According to r2SCAN, barium zinc oxysulfide in Cmcm, orthorhombic has an incompressibility of 67 GPa.

At the r2SCAN+rVV10 level, rock-salt lanthanum arsenide in Fm-3m, cubic shows an incompressibility of 72 GPa. Experimentally, LaAs (Fm-3m) has a bulk modulus of 92 GPa.

According to r2SCAN, CoNi9Ge2 in P4/mmm, tetragonal has an incompressibility of 213 GPa.

According to PET-MAD-S 1.6 (machine-learned potential), Mo6SiAs in Pm-3, cubic has an incompressibility of 218 GPa.

At the r2SCAN level, RhPd2Pt5 in Fmmm shows an incompressibility of 240 GPa.

According to r2SCAN+U, KNi(CO3)2 in R-3, rhombohedral has an incompressibility of 52 GPa.

At the r2SCAN level, Na3Ge5TaO14 in P321, trigonal shows an incompressibility of 62 GPa.

At the r2SCAN level, La2SiO4Se in Pbcm, orthorhombic shows an incompressibility of 104 GPa.

According to r2SCAN, MoMn3B4 in Pm, monoclinic has an incompressibility of 242 GPa.

At the r2SCAN level, LaYPtAg in F-43m shows an incompressibility of 82 GPa.

According to r2SCAN, ε1-Cu3Ge in Pmmn has an incompressibility of 144 GPa.

At the MACE-MPA-0 (machine-learned potential) level, Y2Ag2Ga in Cmmm, orthorhombic shows an incompressibility of 62 GPa.